intermetallic SrPdAg4 in P-6m2, no. 187 by PET-OMat-S (machine-learned potential) => unit cell volume (Z = 1) 128.8 Å³, volume per atom 21.46 Å³
intermetallic Al3Zr in P4/mmm, no. 123 by PET-OMAD-S (machine-learned potential) => cell volume V 71.21 Å³, number of formula units Z 1
ZrSi7C8 in P3m1, no. 156 by PET-OMat-S (machine-learned potential) => unit-cell volume (16 atoms) 179.1 Å³
indium titanium tungsten nitride InTiWN2 in Amm2, no. 38 by DFT-r2SCAN => cell volume 1669 Å³, number of atoms in the cell 120
chromium nickel antimonide Cr3NiSb4 in P-3m1, no. 164 by DFT-r2SCAN => unit cell volume (8 atoms) 160.5 Å³
LiAlH4 in I41/a by PET-OMAD-S+D3(BJ) (machine-learned potential) => unit cell volume 189.3 Å³, number of atoms in the cell 24
C6H12O14P2Zn in P-1, no. 2 by r2SCAN+rVV10 => unit cell volume 314.7 Å³, number of atoms in the cell 35
Y2OS2 in P2_1/c, no. 14 by DFT-r2SCAN => volume of the unit cell (Z = 4) 386.6 Å³, volume per atom 19.33 Å³
In4AsPSb2 in Cm, no. 8 by DFT-PBEsol => unit cell volume 487.5 Å³, number of atoms in the cell 16, volume per atom 30.47 Å³
PbCO3 in R-3c, no. 167 by DFT-HSE06 => unit-cell volume (hexagonal axes, Z = 6) 451.2 Å³
Ca2SeI2 in R-3m by r2SCAN+rVV10 => unit cell volume (hexagonal axes) 506.4 Å³, number of formula units Z 3
ordered MnIn0.5Ga0.5 in P4/mmm, no. 123 by SevenNet-l3i5 (machine-learned potential) => volume of the unit cell 61.76 Å³, number of atoms in the cell 4